First-principles data

r2SCAN predicts that CaAg3Al5 [Cmcm] has an E_hull of 78 meV atom⁻¹, an energy of cohesion of 3.32 eV atom⁻¹, a density of states at the Fermi level of 0.25 per eV per atom, a bare electronic specific heat coefficient γ of 5.40 mJ/(mol K²) and a mass per unit volume of 4.70 g/cm^3.